1. SeS2 [P-3m1]: HSE06 calculated band-gap energy 1.06 eV
2. rhombohedral Zn₃In₂Se₆ [R3, No. 146]: r²SCAN+rVV10 calculated band-gap energy 1.39 eV